[r2SCAN] (111)-oriented GdPd5 surface (#65): surface energy = 1.52 J/m2
[HSE06] AgAl4 (#166): lowest optical phonon frequency at Γ (imaginary shown as negative) = 72.85 1/cm